Computed values

According to PBEsol, NiPdAu2In8 in #139 has a unit-cell volume of 520.3 Å³, a number of formula units Z of 2 and a volume per atom of 21.68 Å³.
At the PBEsol level, CeCoGa in #12 shows a unit-cell volume of 210.6 Å³, a number of atoms in the cell of 12 and a volume per atom of 17.55 Å³.
At the PET-MAD-S 1.6 (machine-learned potential) level, Zn4S3Te in #8 shows a unit-cell volume of 347.7 Å³, a number of formula units Z of 2 and a volume per atom of 21.73 Å³.
According to r²SCAN, Ti2NbB4 in #44 has a unit-cell volume of 139.0 Å³, a number of atoms in the cell of 14 and a volume per atom of 9.930 Å³.
At the MACE-MPA-0+D3(BJ) (machine-learned potential) level, KLiMgO2 in C2/m shows a unit-cell volume of 259.8 Å³ and a number of atoms in the cell of 20.
According to PBE+D3(BJ), ZrSn3O8 in #121 has a unit-cell volume (24 atoms) of 278.7 Å³.
At the r²SCAN level, GdGa3 in P63/mmc shows a unit-cell volume of 155.8 Å³, a number of formula units Z of 2 and a volume per atom of 19.47 Å³.
According to r²SCAN, CsCu6O8 in #65 has a unit-cell volume (30 atoms) of 441.6 Å³ and a volume per atom of 14.72 Å³.
At the PET-MAD-S 1.6 (machine-learned potential) level, MgNbRuAl in #216 shows a unit-cell volume (Z = 4) of 248.2 Å³ and a volume per atom of 15.51 Å³.
According to MACE-MPA-0 (machine-learned potential), SnGeBiSb3Te8 in #6 has a unit-cell volume (Z = 1) of 443.8 Å³ and a volume per atom of 31.70 Å³.
According to SevenNet-0 (machine-learned potential), Ga2ZnGeO6 in R3 has a unit-cell volume (hexagonal axes) of 305.4 Å³ and a number of formula units Z of 3.
According to HSE06, Ca2Co2Cu in #71 (remark: doubtful) has a unit-cell volume of 212.2 Å³ and a number of formula units Z of 2.
According to PBE+D3, Rb2ClF in P4/mmm has a unit-cell volume of 124.7 Å³ and a number of formula units Z of 1.
At the r²SCAN level, Ti4ZnSiC2 in #187 shows a unit-cell volume (8 atoms) of 106.4 Å³ and a volume per atom of 13.30 Å³.
At the MACE-MPA-0 (machine-learned potential) level, Mg3IrO6 in #148 shows a unit-cell volume (hexagonal axes, Z = 6) of 673.8 Å³ and a volume per atom of 11.23 Å³.
According to HSE06, BeCO3·H2O in #7 has a unit-cell volume of 151.0 Å³ and a number of atoms in the cell of 16.
According to r²SCAN, Sr2SiS4 in #11 has a unit-cell volume (Z = 2) of 344.8 Å³.
According to PET-OMat-S (machine-learned potential), ZrNbFe2Co2 in Imm2 has a unit-cell volume (12 atoms) of 162.4 Å³ and a volume per atom of 13.54 Å³.
At the BLYP level, BaYb2CuO5 in #62 shows a unit-cell volume (36 atoms) of 518.4 Å³.
According to r²SCAN, Ca2La3N3H4 in R-3m has a unit-cell volume (hexagonal axes) of 575.6 Å³ and a number of atoms in the cell of 36.
According to HSE03, ZrTa5Al3C3 in #8 has a unit-cell volume (24 atoms) of 351.5 Å³.
According to r²SCAN, Mg5SeS4 in I4/mmm has a unit-cell volume (20 atoms) of 364.0 Å³ and a volume per atom of 18.20 Å³.
At the r²SCAN level, Th3As3Te in R3c shows a unit-cell volume (hexagonal axes, 42 atoms) of 1111 Å³.
According to PBE, MnNi6Al in #123 has a unit-cell volume of 90.57 Å³ and a number of atoms in the cell of 8.